## AgBC$_{4}$N$_{4}$ (P$\bar{4}$3m)
hybrid DFT (HSE06) results
unit-cell volume (Z = 1): 193.2 Å³

## Ca$_{4}$PdAu$_{3}$Al$_{4}$Ge$_{4}$ (R3m)
PET-MAD-S 1.6 (machine-learned potential) results
unit cell volume (hexagonal axes): 1029 Å³
number of atoms in the cell: 48
volume per atom: 21.44 Å³

## ScGaN2 (R-3m)
PET-OMat-S (machine-learned potential) results
cell volume V (hexagonal axes): 128.0 Å³
number of atoms in the cell: 12
volume per atom: 10.67 Å³

## CaS$_{3}$ (Aea2)
PBEsol+D3(BJ) results
cell volume (Z = 4): 324.1 Å³

## C6H4Cl4GaNSTe (P-1)
r2SCAN+rVV10 results
volume of the conventional unit cell: 610.6 Å³
number of atoms in the cell: 36
volume per atom: 16.96 Å³

## KMg$_{4}$PAs$_{2}$ (P4/mmm)
DFT (PBEsol) results
unit-cell volume: 194.5 Å³
number of atoms in the cell: 8

## LiOsO$_{3}$ (R$\bar{3}$c)
MACE-MPA-0 (machine-learned potential) results
unit cell volume (hexagonal axes): 300.8 Å³
number of atoms in the cell: 30
volume per atom: 10.03 Å³

## NbPt (Pm-3m)
DFT (PBEsol) results
volume of the unit cell (2 atoms): 33.09 Å³

## BaSrHf2O6 (Fm-3m)
DFT (PBEsol) results
unit cell volume: 565.7 Å³
number of formula units Z: 4

## CoSn$_{4}$ (P4/nbm)
DFT (PBEsol) results
unit cell volume: 216.2 Å³
number of atoms in the cell: 10
volume per atom: 21.62 Å³

## C$_{7}$H$_{12}$N$_{2}$O$_{3}$ (P$\bar{1}$)
r2SCAN+rVV10 results
unit cell volume (Z = 2): 397.0 Å³

## SrPdBr$_{6}$ (R$\bar{3}$m)
DFT (r2SCAN) results
unit-cell volume (hexagonal axes, 24 atoms): 824.3 Å³